{"compound": "ZnBe3Se4", "space_group": "P-43m", "system": "Sb substituting for Se (Sb_Se)", "method": "the study of a defect (r²SCAN, against HSE06's band edges, with one trapped carrier's self-interaction removed)", "defect formation energy for a midgap Fermi level, minimized over the allowed atomic chemical potentials [eV]": 1.48}